First-principles data

| Crystal | Symmetry | Case | Theory | Remark | Result |
|---|---|---|---|---|---|
| CuCd2GaS4 | Cm | (010) surface, 3.9 Å film | PBEsol | - | CBM depth below vacuum 3.7 eV |
| Sr5Fe5O14 (strontium iron oxide) | Pmmm | - | r2SCAN+U | - | stiffness coefficient c44 96.7 GPa; stiffness coefficient c55 81.9 GPa; stiffness coefficient c66 96.9 GPa |
| H3Se2 | P1 | under 2 GPa pressure | rev-vdW-DF2 | doubtful | harmonic mean of the directional hole effective masses 0.866 m_0 |
| Al7BN8 | Cm | - | GW (G0W0 from r2SCAN) | - | Z factor at the valence band edge 0.80; renormalisation factor Z at the conduction-band minimum 0.83 |
| Zr-Co-Ni compound Zr2CoNi | P21/m | - | r2SCAN | - | average Bader charge of Zr 1.39 e; average Bader charge of Co -1.38 e; average Bader charge of Ni -1.39 e |
| interface of Al0.5Ga0.5As0.3125P0.6875 with In0.3125Al0.5Ga0.1875P grown on GaAs(001) | - | - | HSE06+SOC | - | VBO (first layer relative to the second layer) 0.222 eV; calculated band gap of the first layer 1.825 eV; calculated band gap of the second layer 2.069 eV |
| Sr-Pd-Ga-Sn compound SrPdGaSn | R3m | - | r2SCAN | - | strontium electric field gradient (V_zz) -2.88 ×10²¹ V/m²; Sr quadrupolar asymmetry parameter η_Q 0.00; magnitude of e²qQ/h at the Sr site 21.2 MHz; highest NQR transition frequency for Sr 3.54 MHz; palladium electric field gradient (V_zz) 4.14 ×10²¹ V/m²; Pd quadrupolar asymmetry parameter η_Q 0.00 |
| K2Mg(NH2)4 | P21/c | - | r2SCAN | - | magnesium electric field gradient (V_zz) -0.60 ×10²¹ V/m²; Mg quadrupolar asymmetry parameter η_Q 0.52; magnitude of e²qQ/h at the Mg site 2.87 MHz; highest NQR transition frequency for Mg 0.822 MHz |
| Mg-Ag-Sn compound Mg4Ag5Sn | P4/mmm | - | r2SCAN | - | formation energy per atom -0.1 eV atom⁻¹ |
| LaAu5S4 (lanthanum gold sulfide) | P-1 | - | r2SCAN | - | ν of the strongest IR band 331 1/cm; intensity of the strongest IR band 581 km/mol; ΣI_IR 2078 km/mol; maximum polar LO phonon wavenumber 355 1/cm |
| Ca3In2As4 (calcium indium arsenide) | Pnnm | - | HSE06+SOC | - | intrinsic σ/τ at 600 K 0.00063 ×10¹⁸ per Ω m s; intrinsic σ/τ at 900 K 0.017 ×10¹⁸ per Ω m s |
| cubic perovskite HgCsCl3 | - | - | WC | - | density of electronic states g(E) within roughly 0.2 eV on either side of the Fermi level 0.134 states/eV per atom |
| TeSeI2 | Cm | - | r2SCAN shifted to the HSE06 gap+SOC | - | n (λ = 589 nm, E at 53° to c) 3.37; real part of the refractive index for E ∥ b at 589 nm 3.96; refractive index n at 30° from [100] (λ = 589 nm) 5.22 |
| LiBa2AlS4 (lithium barium aluminum sulfide) | P21/m | p-type conduction | HSE06+SOC | - | 900 K Seebeck coefficient when doped to 1e+18 carriers per cubic centimeter 702 μV K⁻¹; 900 K Seebeck coefficient when doped to 1e+19 carriers per cubic centimeter 504 μV K⁻¹; 900 K Seebeck coefficient when doped to 1e+20 carriers per cubic centimeter 308 μV K⁻¹; 900 K Seebeck coefficient when doped to 1e+21 carriers per cubic centimeter 131 μV K⁻¹ |
| CsCeCuS3 | Cmcm | - | r2SCAN+rVV10 | - | m*_DOS (electrons) 16 m_0; effective density of states in the conduction band at 300 K 1.6e+21 cm^-3; spacing of the two lowest CBs 0.00 eV; hole effective mass 2.0 m_0; hole density-of-states effective mass 2.4 m_0; effective valence band density of states (300 K) 9.3e+19 cm^-3 |
| Ca4YS5 (calcium yttrium sulfide) | I4/mmm | - | r2SCAN | - | d_NN(Y–S) 2.78 Å; d_NN(Ca–S) 2.82 Å |